Calculated properties

[r²SCAN+rVV10 with HSE06 band edges] In2GaF5 (C2/c, monoclinic), F vacancy defect, at (0.06, 0.31, 0.16), Wyckoff 8f, defect E_form minimized over allowed chemical potentials: defect formation energy of the +1 charge state for E_F at the valence band edge = -0.53 eV, defect formation energy of the 0 charge state for E_F at the valence band edge = 1.56 eV, defect formation energy of the -1 charge state for E_F at the valence band edge = 3.14 eV
[r²SCAN with HSE06 band edges] CdZn7Se8 (F-43m, cubic), N-for-Se substitution, 16e site, x = 0.87, y = 0.87, z = 0.87, in the growth limit that most favours the defect: defect formation energy of the 0 charge state for E_F at the valence band edge = 2.95 eV, defect formation energy of the -1 charge state for E_F at the valence band edge = 3.07 eV
[r²SCAN+rVV10 with HSE06 band edges] K3Al2As3 (P21/m, monoclinic), Se-for-As substitution, 2e site, x = 0.67, y = 0.25, z = 0.26, in the growth limit that most favours the defect: defect formation energy of the +1 charge state for E_F at the valence band edge = -0.57 eV, defect formation energy of the -1 charge state for E_F at the valence band edge = 2.72 eV
[r²SCAN with HSE06 band edges] boron subphosphide (R-3m, rhombohedral), S-for-P substitution, at the chemical potential limit most favorable to the defect: defect formation energy of the +1 charge state for E_F at the valence band edge = -0.50 eV, defect formation energy of the 0 charge state for E_F at the valence band edge = 1.24 eV, defect formation energy of the -1 charge state for E_F at the valence band edge = 4.16 eV
[r²SCAN+rVV10 with HSE06 band edges] Sc2GeTe4 (C2/m), N on Te's site, site 4i at 0.12 0 0.46, in the growth that favours it most: defect formation energy of the 0 charge state for E_F at the valence band edge = 1.33 eV, defect formation energy of the -1 charge state for E_F at the valence band edge = 1.34 eV
[r²SCAN with HSE06 band edges] Bi12SnO20 (I23, cubic), Mn-for-Sn substitution, at the chemical potential limit most favorable to the defect (remark: Its formation energy is below zero at every Fermi level, so either the crystal takes up this defect in bulk, or a competing phase that would limit it isn't listed): defect formation energy of the +3 charge state for E_F at the valence band edge = -3.86 eV, defect formation energy of the +2 charge state for E_F at the valence band edge = -3.35 eV, defect formation energy of the +1 charge state for E_F at the valence band edge = -2.47 eV, defect formation energy of the 0 charge state for E_F at the valence band edge = 0.04 eV, defect formation energy of the -1 charge state for E_F at the valence band edge = 2.38 eV, defect formation energy of the -2 charge state for E_F at the valence band edge = 4.57 eV
[r²SCAN with HSE06 band edges] Ag2ScInO4 (P-3m1), Sn on In's site, in equilibrium with the phases into which the crystal would decompose: defect formation energy of the +1 charge state for E_F at the valence band edge = -0.90 eV, defect formation energy of the 0 charge state for E_F at the valence band edge = 1.23 eV
[r²SCAN+rVV10 with HSE06 band edges] Cd4Te3Se (P-43m, cubic), antisite Se on the Cd sublattice, at the chemical potential limit most favorable to the defect: defect formation energy of the +2 charge state for E_F at the valence band edge = 1.59 eV, defect formation energy of the +1 charge state for E_F at the valence band edge = 1.57 eV, defect formation energy of the 0 charge state for E_F at the valence band edge = 1.76 eV, defect formation energy of the -1 charge state for E_F at the valence band edge = 3.27 eV, defect formation energy of the -2 charge state for E_F at the valence band edge = 4.47 eV
[r²SCAN with HSE06 band edges] calcite-type scandium orthoborate, Si-for-B substitution, at the chemical potential limit most favorable to the defect: defect formation energy of the +1 charge state for E_F at the valence band edge = -1.87 eV, defect formation energy of the 0 charge state for E_F at the valence band edge = 2.97 eV, defect formation energy of the -1 charge state for E_F at the valence band edge = 7.86 eV
[r²SCAN+rVV10 with HSE06 band edges] actinium(III) chloride (P63/m, hexagonal), Dy-for-Ac substitution, at the chemical potential limit most favorable to the defect: defect formation energy of the +4 charge state for E_F at the valence band edge = -0.09 eV, defect formation energy of the +3 charge state for E_F at the valence band edge = -0.08 eV, defect formation energy of the +2 charge state for E_F at the valence band edge = -0.20 eV, defect formation energy of the +1 charge state for E_F at the valence band edge = -0.63 eV, defect formation energy of the 0 charge state for E_F at the valence band edge = 0.42 eV, defect formation energy of the -1 charge state for E_F at the valence band edge = 6.65 eV
[r²SCAN with HSE06 band edges] AcSF (P4/nmm, tetragonal), Ac vacancy defect, at the chemical potential limit most favorable to the defect (remark: further charges may be stable): defect formation energy of the +1 charge state for E_F at the valence band edge = 1.55 eV, defect formation energy of the 0 charge state for E_F at the valence band edge = 3.38 eV, defect formation energy of the -1 charge state for E_F at the valence band edge = 4.18 eV, defect formation energy of the -2 charge state for E_F at the valence band edge = 5.57 eV, defect formation energy of the -3 charge state for E_F at the valence band edge = 7.00 eV
[r²SCAN with HSE06 band edges] sodium metagallate (Pna21, orthorhombic), Mn-for-Ga substitution, at the chemical potential limit most favorable to the defect: defect formation energy of the +2 charge state for E_F at the valence band edge = -2.44 eV, defect formation energy of the -1 charge state for E_F at the valence band edge = 4.95 eV
[r²SCAN with HSE06 band edges] Ag3Cu3P2S8 (P1, triclinic), S interstitial, at the chemical potential limit most favorable to the defect: defect formation energy of the 0 charge state for E_F at the valence band edge = 1.70 eV, defect formation energy of the -1 charge state for E_F at the valence band edge = 3.66 eV, defect formation energy of the -2 charge state for E_F at the valence band edge = 5.49 eV
[r²SCAN with HSE06 band edges] 10H-zinc monosulfide (P63mc, hexagonal), Li-for-Zn substitution, 2b site (1/3, 2/3, 0.1), under the growth conditions most favorable for the defect (remark: further charges may be stable): defect formation energy of the +1 charge state for E_F at the valence band edge = 1.37 eV, defect formation energy of the -1 charge state for E_F at the valence band edge = 1.52 eV
[r²SCAN with HSE06 band edges] SrCa3O4 (Pm-3m), Fe on Ca's site, in the growth that favours it most: defect formation energy of the -2 charge state for E_F at the valence band edge = 10.79 eV
[r²SCAN with HSE06 band edges] NdB3O6 (C2/c), Ge on B's site, site 8f at 0.23 0.43 0.08, in the growth that favours it most (remark: further charges may be stable): defect formation energy of the 0 charge state for E_F at the valence band edge = 2.48 eV, defect formation energy of the -1 charge state for E_F at the valence band edge = 5.36 eV
[r²SCAN with HSE06 band edges] HgP2 (Pna21), interstitial H, in the growth that favours it most: defect formation energy of the +1 charge state for E_F at the valence band edge = 0.40 eV, defect formation energy of the 0 charge state for E_F at the valence band edge = 2.23 eV, defect formation energy of the -1 charge state for E_F at the valence band edge = 2.91 eV
[r²SCAN with HSE06 band edges] Mg2SnGeP4 (I-4, tetragonal), antisite Ge on the Sn sublattice, at the chemical potential limit most favorable to the defect: defect formation energy of the +2 charge state for E_F at the valence band edge = 0.84 eV, defect formation energy of the 0 charge state for E_F at the valence band edge = 0.08 eV, defect formation energy of the -1 charge state for E_F at the valence band edge = 2.63 eV, defect formation energy of the -2 charge state for E_F at the valence band edge = 5.35 eV
[r²SCAN with HSE06 band edges] scheelite-type lutetium vanadate, N-for-O substitution, at the chemical potential limit most favorable to the defect (remark: further charges may be stable): defect formation energy of the +3 charge state for E_F at the valence band edge = -2.02 eV, defect formation energy of the +1 charge state for E_F at the valence band edge = 1.29 eV, defect formation energy of the 0 charge state for E_F at the valence band edge = 2.99 eV, defect formation energy of the -1 charge state for E_F at the valence band edge = 5.07 eV
[r²SCAN with HSE06 band edges] Ba2MgMoO6 (Fm-3m), O vacancy, in the growth that favours it most (remark: further charges may be stable): defect formation energy of the +2 charge state for E_F at the valence band edge = -4.91 eV, defect formation energy of the +1 charge state for E_F at the valence band edge = -2.43 eV
[r²SCAN with HSE06 band edges] w-boron nitride (P63mc, hexagonal), S-for-N substitution, at the chemical potential limit most favorable to the defect: defect formation energy of the +1 charge state for E_F at the valence band edge = 1.72 eV, defect formation energy of the -1 charge state for E_F at the valence band edge = 13.33 eV
[r²SCAN with HSE06 band edges] Bi3InMo2O12 (C2/c, monoclinic), antisite Bi on the In sublattice, at the chemical potential limit most favorable to the defect (remark: further charges may be stable): defect formation energy of the +2 charge state for E_F at the valence band edge = -2.39 eV, defect formation energy of the +1 charge state for E_F at the valence band edge = -0.96 eV, defect formation energy of the 0 charge state for E_F at the valence band edge = 0.36 eV
[r²SCAN with HSE06 band edges] Cu2B2SeS3 (C2, monoclinic), H interstitial defect, at the chemical potential limit most favorable to the defect: defect formation energy of the +1 charge state for E_F at the valence band edge = 1.33 eV, defect formation energy of the -1 charge state for E_F at the valence band edge = 3.15 eV
[r²SCAN with HSE06 band edges] Sb2(SO4)3 (P21/c), N on O's site, site 4e at 0.16 0.56 0.4, in the growth that favours it most: defect formation energy of the +1 charge state for E_F at the valence band edge = 2.46 eV, defect formation energy of the 0 charge state for E_F at the valence band edge = 3.67 eV, defect formation energy of the -1 charge state for E_F at the valence band edge = 4.96 eV